Computed values

According to r²SCAN+rVV10, In5AsP4 (I-4) has a volume of the unit cell of 519.6 Å³ and a number of atoms in the cell of 20. At the PBEsol level, Nb3Mo3Ni2 (P4mm) shows a volume of the unit cell of 119.9 Å³ and a number of formula units Z of 1. According to r²SCAN, orthorhombic Sn₃Ga₅In₇Zr₅ (F222) has a volume of the unit cell of 1652 Å³, a number of atoms in the cell of 80 and a volume per atom of 20.65 Å³. According to PBEsol, orthorhombic ordered Al₀.₂₅Ga₀.₇₅As₀.₂₅Sb₀.₇₅ (Pmm2) has a volume of the unit cell of 216.4 Å³ and a number of atoms in the cell of 8. At the r²SCAN level, MgZrN2 (I41/amd) shows a volume of the unit cell (Z = 4) of 182.6 Å³ and a volume per atom of 11.41 Å³. At the HSE06 level, La2Mo3O12 (C2/c) shows a volume of the unit cell of 1043 Å³ and a number of atoms in the cell of 68. According to PBEsol, tetragonal Au₄RuSc₅ (P4/mmm) has a volume of the unit cell (10 atoms) of 182.4 Å³. According to SevenNet-0 (machine-learned potential), tetragonal MnLaSi (P4/nmm) has a volume of the unit cell of 124.2 Å³ and a number of formula units Z of 2. According to r²SCAN, tetragonal PdMg₄Y₅ (P4/mmm) has a volume of the unit cell (Z = 1) of 262.5 Å³ and a volume per atom of 26.25 Å³. According to r²SCAN, Pt3Cd2Ge (R-3m) has a volume of the unit cell (hexagonal axes) of 309.1 Å³ and a number of formula units Z of 3. According to r²SCAN, monoclinic GaLaSe₂ (P2₁/m) has a volume of the unit cell of 200.2 Å³ and a number of formula units Z of 2. At the r²SCAN+SOC level, tetragonal PtAuSrSi₂ (I-4m2) shows a volume of the unit cell (Z = 2) of 190.4 Å³. According to r²SCAN, Ni4Cu4Bi3Sb (Fm-3m) has a volume of the unit cell of 1596 Å³, a number of formula units Z of 8 and a volume per atom of 16.63 Å³. According to PBE, trigonal MoTaN₂ (P-3m1) has a volume of the unit cell of 42.04 Å³, a number of formula units Z of 1 and a volume per atom of 10.51 Å³. According to r²SCAN, tetragonal Sn₂SrBa₂O₇ (I4/mmm) has a volume of the unit cell (Z = 2) of 362.4 Å³. According to r²SCAN, tetragonal Ce₂La₂H₉ (I4/mmm) has a volume of the unit cell (Z = 2) of 349.7 Å³.